Q: What does r²SCAN give for Tb(SeO3)Cl (Pnma) (at 300 K)?
A: The phonon frequency below which 50% of the heat is carried is 44 cm^-1 and the phonon frequency below which 90% of the heat is carried is 148 cm^-1.

Q: What does r²SCAN give for Ag2Ga2Se3S (C2) (temp. 300 K)?
A: The phonon frequency below which 50% of the heat is carried is 34 cm^-1 and the phonon frequency below which 90% of the heat is carried is 132 cm^-1.

Task: estimate the r²SCAN result for SrGaSbO (P6_3mc) (temp. 600 K).
Answer: phonon frequency below which 50% of the heat is carried 54 cm^-1 and phonon frequency below which 90% of the heat is carried 108 cm^-1

Task: estimate the r2SCAN+rVV10 result for CsAuSe3 (C2/c) (at 300 K).
Answer: phonon frequency below which 50% of the heat is carried 22 cm^-1 and phonon frequency below which 90% of the heat is carried 70 cm^-1